Calculated properties

PrYbSe3 [Cmcm]
functional: r²SCAN+rVV10
magnitude of the Yb spin magnetic moment with spin-orbit coupling, excluding Pr 4f moments: 0.54 μ_B